Calculated properties

[r2SCAN meta-GGA] Ag3Zn5Al3 [P3m1]: magnetic moment = 0.00 μB/formula unit